Cd2Sr2SbAs2 (space group C2/m, #12) / r2SCAN+rVV10 / magnetic moment per formula unit 0.00 μB
Ag2La (space group P6/mmm, #191) / r2SCAN / magnetic moment 0.00 μB per formula unit
NaHf3Zr6Al6C12Bi2 (space group P-3m1) / r2SCAN / net moment m per formula unit 0.00 μ_B
BiAc4Sb3O4 (space group Pm, #6) / r2SCAN+rVV10 / total magnetic moment 0.00 μB per formula unit
Pb4MgCs2 (space group Cmc2_1, #36) / PBE / magnetic moment 0.00 μB per formula unit
NiCo2Rh (space group Pmm2, #25) / PBE (remark: another spin order may be lower) / total spin moment 4.85 μB per formula unit
AlB2-type MnB2 / r2SCAN / net moment per formula unit 0.00 μB
Be3TeSe2 (space group Imm2) / r2SCAN+rVV10 / total magnetic moment per formula unit 0.00 μB
CsRb2CuCl5 (space group I422) / r2SCAN+U+rVV10 / net moment 1.00 μB/formula unit
wurtzite LaN / r2SCAN+rVV10 / magnetic moment per formula unit 0.00 μB
YF3 (space group P-3m1, #164) / HSE06 / magnetic moment 0.00 μB per formula unit
GaFe6 (space group C2/m, #12) / PBEsol / net moment m per formula unit 12.92 μ_B